Simulation summary

Formula & Space group & Method & Result \\
\hline
Cu5Mo4O12 & C2/m & DFT-r2SCAN & conventional cell volume (Z = 2) 544.7 Å³ \\
MgSb2O6 (magnesium antimonate) & C2/m & r²SCAN+D3(BJ) & conventional cell volume (18 atoms) 219.1 Å³ \\